## thallium scandium telluride (TlScTe2) [R-3m]
r²SCAN+rVV10 results
computed band gap: 0.16 eV

## C12H9Cl4NO2 [P-1]
HSE06 results
computed band gap: 3.52 eV